First-principles data

formula; symmetry; method; cell volume [Å³]; number of atoms in the cell
Au₃LuO₆; C2/m; r²SCAN; 572.0; 40